Crystal  Symmetry  Functional  Remark  Result
rhombohedral TiTaCo₄Al₂  R-3m, no. 166  r2SCAN meta-GGA  -  net moment m per formula unit 3.00 μ_B
orthorhombic In₂Mo₃O₁₂  -  r2SCAN meta-GGA  -  total magnetic moment 0.00 μB per formula unit
triclinic FePdNi₃  P-1, no. 2  DFT (PBEsol)  -  magnetic moment 5.01 μB/formula unit
beta-CrPO₄  -  r2SCAN meta-GGA  -  total magnetic moment 0.00 μB per formula unit
beta-Rb₂C₂O₄  -  HSE06 hybrid DFT  -  magnetic moment 0.00 μB per formula unit
monoclinic LuHfTaNbC₄  P2/m, no. 10  r2SCAN meta-GGA  -  magnetic moment per formula unit 0.00 μB
NaScTe2  R-3m  r2SCAN+rVV10  -  magnetic moment per formula unit 0.00 μB
marcasite FeTe₂  Pnnm, no. 58  r2SCAN meta-GGA  -  net moment 0.00 μB/formula unit
Tm4OsTe3  I4/mmm  r2SCAN+rVV10  4f moments left out  magnetic moment per formula unit 0.00 μB
monoclinic Ra₂LaBiO₆  C2/m, no. 12  DFT (PBEsol)  -  magnetic moment 0.00 μB per formula unit
triclinic Ca₄NiCo₂O₉  P1, no. 1  r2SCAN meta-GGA  -  magnetic moment 0.00 μB/formula unit
orthorhombic InAl₂N₃  Cmc2₁, no. 36  HSE06 hybrid DFT  -  net moment m per formula unit 0.00 μ_B
hexagonal Hf₆MnAsP  P-6, no. 174  DFT-LDA  -  total spin moment per formula unit 0.35 μB
NaTa7Nb2C9  P4/mmm  r2SCAN meta-GGA  -  net magnetic moment 0.00 μB per formula unit
rhombohedral NaSr₃RuO₆  R-3c, no. 167  r2SCAN meta-GGA  -  total spin moment 0.00 μB per formula unit
TiPt2CoGe2  P-6m2  BLYP  another spin order may be lower  net moment 0.84 μB/formula unit